* LaY2Sc2 [P4/mbm]: r2SCAN width of hyperbolic range 0.00 eV, mean interband ε2 from 800 to 2500 nm 33
* Mn2CoGaC [P4/mmm]: r2SCAN width of hyperbolic range 0.00 eV, mean interband ε2 from 800 to 2500 nm 29
* Mg2Ag2Zn [C2/m]: r2SCAN width of hyperbolic range 0.00 eV, mean interband ε2 from 800 to 2500 nm 16
* CaY2Au6 [P6/mmm]: r2SCAN width of hyperbolic range 0.00 eV, mean interband ε2 from 800 to 2500 nm 28
* SrCa2Mg [P4/mmm]: r2SCAN width of hyperbolic range 0.00 eV, mean interband ε2 from 800 to 2500 nm 17
* Ca2Pd2ZnGa [Ibam]: r2SCAN width of hyperbolic range 0.00 eV, mean interband ε2 from 800 to 2500 nm 38
* Sr2CaYTe4 [P2/m]: r2SCAN+rVV10 width of hyperbolic range 0.00 eV, mean interband ε2 from 800 to 2500 nm 0.81
* HfNi2Zn3 [P6/mmm]: r2SCAN width of hyperbolic range 0.00 eV, mean interband ε2 from 800 to 2500 nm 33
* Ca2SbSe [C2/m]: r2SCAN+rVV10 width of hyperbolic range 0.96 eV, mean interband ε2 from 800 to 2500 nm 4.9
* YCI [C2/m]: r2SCAN+rVV10 width of hyperbolic range 1.83 eV, mean interband ε2 from 800 to 2500 nm 8.5
* Pd4Au5 [Immm]: r2SCAN width of hyperbolic range 0.00 eV, mean interband ε2 from 800 to 2500 nm 30
* Sr2Pt4InAs3 [P-4m2]: r2SCAN width of hyperbolic range 0.00 eV, mean interband ε2 from 800 to 2500 nm 30